KCl (100)/Rb2CaH4 (001) | r2SCAN+rVV10 with HSE06 band edges | ΔEv (KCl relative to Rb2CaH4) -1.79 eV | ΔEc (KCl relative to Rb2CaH4) 0.379 eV
AlInAs2 (001) [zincblende (100)]/PbS (100) | r2SCAN+rVV10 with HSE06 band edges | ΔEv (AlInAs2 relative to PbS) -0.100 eV
rhombohedral BaTiO3 (11-20)/CaCN2 (11-20) | r2SCAN+rVV10 with HSE06 band edges | ΔEv (BaTiO3 relative to CaCN2) -1.20 eV | ΔEc (BaTiO3 relative to CaCN2) -2.39 eV
PbS (111)/NiTiO3 (0001) | r2SCAN+rVV10 with HSE06 band edges | ΔEv (PbS relative to NiTiO3) 2.71 eV
CaO (100)/In2Ge2O7 (010) | r2SCAN+rVV10 with HSE06 band edges | ΔEv (CaO relative to In2Ge2O7) 1.34 eV | ΔEc (CaO relative to In2Ge2O7) 2.78 eV
CaO (100)/NaH (100), coincidence cell 2 | r2SCAN+rVV10 with HSE06 band edges | ΔEv (CaO relative to NaH) 0.0772 eV | ΔEc (CaO relative to NaH) 0.493 eV
F-43m CdSe(111)A on R-3c Fe2O3(0001) | r2SCAN+rVV10 with HSE06 band edges | ΔEv (CdSe relative to Fe2O3) 1.42 eV | ΔEc (CdSe relative to Fe2O3) -0.63 eV
MgGeAs2 (110)/CdSiAs2 (110), coincidence cell 2 | r2SCAN+rVV10 with HSE06 band edges (remark: this method missed its lab check) | ΔEv (MgGeAs2 relative to CdSiAs2) -0.04 eV | ΔEc (MgGeAs2 relative to CdSiAs2) 0.02 eV
Imma Zn2SnO4(101) [spinel (111)] on P63/mmc GaS(0001) | r2SCAN+rVV10 with HSE06 band edges | ΔEv (Zn2SnO4 relative to GaS) 0.513 eV | ΔEc (Zn2SnO4 relative to GaS) 1.05 eV
SnO2 (100)/rhombohedral Ga2O3 (10-11) | r2SCAN+rVV10 with HSE06 band edges | ΔEv (SnO2 relative to Ga2O3) -0.113 eV | ΔEc (SnO2 relative to Ga2O3) -1.89 eV
I41/a CaZnF4(101) on P-3m1 Nd2O2Se(01-11) | r2SCAN+rVV10 with HSE06 band edges (remark: 4f levels left out) | ΔEv (CaZnF4 relative to Nd2O2Se) -4.85 eV | ΔEc (CaZnF4 relative to Nd2O2Se) -0.01 eV
HfSe3 (101)/AlAs (100) | r2SCAN+rVV10 with HSE06 band edges | ΔEv (HfSe3 relative to AlAs) 0.577 eV | ΔEc (HfSe3 relative to AlAs) -0.577 eV